First-principles data

tetragonal YMg4Ga2 (211) surface (P42/mnm); RPBE (remark: on (211), next to Y); activation barrier E_a for dissociating gaseous H2 on the surface, calculated with the RPBE functional: 0.322 eV; RPBE activation energy for H2* dissociation: 0.40 eV; H2 dissociation TS energy (RPBE): 0.32 eV